Q: What does rev-vdW-DF2 give for a freestanding sheet of B2NAs (C2) (1 layer thick)?
A: The cleavage energy is 0.1 J/m².